[HSE06] HfO4Zr [No. 7], complex of Y replacing Hf and La replacing Zr, an ordered alloy (remark: the host may rearrange around La_Zr–Y_Hf(+2)): M_tot (q = +2) = 2 μ_B
[HSE06] alpha-quartz SiO2 [P3221], As on Si's site next to C on O's site (remark: As_Si–C_O can rearrange into a lower defect): M_tot (q = 0) = 1 μ_B, M_tot (q = -1) = 0 μ_B
[HSE06] wurtzite AlN [P63mc], C on N's site next to Si on Al's site: M_tot (q = +2) = 2 μ_B, M_tot (q = +1) = 1 μ_B, M_tot (q = 0) = 0 μ_B
[HSE06] 4H-CSi, complex of a missing Si atom and Ga replacing Si (remark: Ga_Si–v_Si(-4) may not be converged; Ga_Si–v_Si can rearrange into a lower defect): M_tot (q = -4) = 1 μ_B
[HSE06] wurtzite GaN [P63mc], Fe on Ga's site next to interstitial Be: M_tot (q = +2) = 5 μ_B, M_tot (q = +1) = 4 μ_B, M_tot (q = 0) = 3 μ_B
[HSE06] GaInO4Zn [No. 10], complex of a Zn antisite on the Ga site and N replacing O, an ordered alloy: M_tot (q = -1) = 1 μ_B, M_tot (q = -2) = 0 μ_B
[HSE06] AsGa, complex of Mg replacing Ga and B replacing Ga: M_tot (q = -1) = 0 μ_B
[HSE06] alpha-Al2O3, complex of Cl replacing O and C replacing Al (remark: C_Al–Cl_O(-4) can rearrange into a lower defect; C_Al–Cl_O(-4) has rearranged away from the named sites; C_Al–Cl_O(-4) may not be converged; C_Al–Cl_O can rearrange into a lower defect): M_tot (q = -4) = 0 μ_B
[HSE06] c-BN, complex of C replacing B and Be replacing B: M_tot (q = 0) = 0 μ_B, M_tot (q = -2) = 0 μ_B
[HSE06] Si, complex of a Ga substitutional and a B substitutional (remark: another spin is within 0.1 eV): M_tot (q = 0) = 0 μ_B
[HSE06] cubic In2O3, complex of Si replacing In and Si replacing In: M_tot (q = +3) = 1 μ_B, M_tot (q = +2) = 0 μ_B
[HSE06] m-O2Zr, complex of Ca replacing Zr and Ca replacing Zr (remark: the host may rearrange around Ca_Zr–Ca_Zr(+1); a lower state of Ca_Zr–Ca_Zr(+1) may be missing): M_tot (q = +1) = 1 μ_B